compound & space group & method & result \\
\hline
C₆H₅AgN₂S & P2₁2₁2₁, #19 & r2SCAN+rVV10 & hydrostatic pressure coefficient of the energy gap -62.2 meV/GPa; calculated bandgap volume deformation potential αV 0.74 eV; calculated rate of change of the minimum vertical gap with the natural logarithm of volume 0.23 eV; bulk modulus 11.9 GPa \\
In2GeS & I-42d & r2SCAN+rVV10 & hydrostatic pressure coefficient of the energy gap 91.9 meV/GPa; calculated bandgap volume deformation potential αV -5.00 eV; calculated rate of change of the minimum vertical gap with the natural logarithm of volume -5.00 eV; bulk modulus 54.4 GPa \\
Ca1 F6 Ga1 Li1 & P3̄1c, #163 & r2SCAN & hydrostatic pressure coefficient of the energy gap 67.3 meV/GPa; calculated bandgap volume deformation potential αV -4.79 eV; calculated rate of change of the minimum vertical gap with the natural logarithm of volume -4.99 eV; bulk modulus 71.1 GPa \\
Bi2 Cd1 Cl12 Cs4 & R3̄m, #166 & r2SCAN+rVV10 & hydrostatic pressure coefficient of the energy gap -62.2 meV/GPa; calculated bandgap volume deformation potential αV 1.22 eV; bulk modulus 19.6 GPa \\
stannite CuZn2InS4 & I-42m & r2SCAN & hydrostatic pressure coefficient of the energy gap 55.2 meV/GPa; calculated bandgap volume deformation potential αV -4.22 eV; calculated rate of change of the minimum vertical gap with the natural logarithm of volume -4.22 eV; bulk modulus 76.4 GPa \\
ZnIn2SnP4 & I-42m & r2SCAN & hydrostatic pressure coefficient of the energy gap 69.9 meV/GPa; calculated bandgap volume deformation potential αV -4.94 eV; calculated rate of change of the minimum vertical gap with the natural logarithm of volume -4.94 eV; bulk modulus 70.6 GPa \\
Ce1 Mn1 O4 Rb2 & P2/m, #10 & r2SCAN+U & hydrostatic pressure coefficient of the energy gap -20.7 meV/GPa; calculated bandgap volume deformation potential αV 1.68 eV; calculated rate of change of the minimum vertical gap with the natural logarithm of volume 1.68 eV; fractional change in magnetic moment per fractional change in volume 0.03; bulk modulus 81.2 GPa \\
ordered Mg₀.₂₅Hg₀.₇₅Se & P4̄3m, #215 & r2SCAN+rVV10 & hydrostatic pressure coefficient of the energy gap 42.8 meV/GPa; calculated bandgap volume deformation potential αV -2.24 eV; calculated rate of change of the minimum vertical gap with the natural logarithm of volume -2.24 eV; bulk modulus 52.4 GPa \\
I7 Ta3 Te1 & P6₃mc, #186 & r2SCAN+rVV10 & hydrostatic pressure coefficient of the energy gap -3.8 meV/GPa; calculated bandgap volume deformation potential αV 0.09 eV; calculated rate of change of the minimum vertical gap with the natural logarithm of volume 0.04 eV; bulk modulus 24.6 GPa \\
Al1 F5 V1 & Immm, #71 & r2SCAN+U & hydrostatic pressure coefficient of the energy gap 1.4 meV/GPa; calculated bandgap volume deformation potential αV -0.15 eV; calculated rate of change of the minimum vertical gap with the natural logarithm of volume 0.02 eV; fractional change in magnetic moment per fractional change in volume 0.01; bulk modulus 110 GPa \\
C₂₂H₁₂N₆NiS₄ & P1̄, #2 & r2SCAN+rVV10 & hydrostatic pressure coefficient of the energy gap 1.2 meV/GPa; calculated bandgap volume deformation potential αV -0.02 eV; calculated rate of change of the minimum vertical gap with the natural logarithm of volume -0.22 eV; bulk modulus 13.5 GPa \\
C₁₂H₁₁NO₂S & P1̄, #2 & r2SCAN+rVV10 & hydrostatic pressure coefficient of the energy gap -245 meV/GPa; calculated bandgap volume deformation potential αV 2.15 eV; calculated rate of change of the minimum vertical gap with the natural logarithm of volume 2.04 eV; bulk modulus 8.7 GPa \\
Fe4 Mg3 O24 V6 & P1̄, #2 & r2SCAN+U & hydrostatic pressure coefficient of the energy gap 10.5 meV/GPa; calculated bandgap volume deformation potential αV -0.99 eV; calculated rate of change of the minimum vertical gap with the natural logarithm of volume -1.04 eV; fractional change in magnetic moment per fractional change in volume 0.05; bulk modulus 93.8 GPa \\
Cs2 Mo3 O10 & C2/c, #15 & r2SCAN & hydrostatic pressure coefficient of the energy gap -17.0 meV/GPa; calculated bandgap volume deformation potential αV 0.35 eV; calculated rate of change of the minimum vertical gap with the natural logarithm of volume 0.30 eV; bulk modulus 20.6 GPa \\
Sr(ClO4)2·4H2O & P-1 & r2SCAN+rVV10 & hydrostatic pressure coefficient of the energy gap 78.5 meV/GPa; calculated bandgap volume deformation potential αV -1.96 eV; calculated rate of change of the minimum vertical gap with the natural logarithm of volume -1.80 eV; bulk modulus 25.0 GPa \\
C10H16N2O4 & P21 & r2SCAN+rVV10 & hydrostatic pressure coefficient of the energy gap -194 meV/GPa; calculated bandgap volume deformation potential αV 2.29 eV; calculated rate of change of the minimum vertical gap with the natural logarithm of volume 1.75 eV; bulk modulus 11.8 GPa \\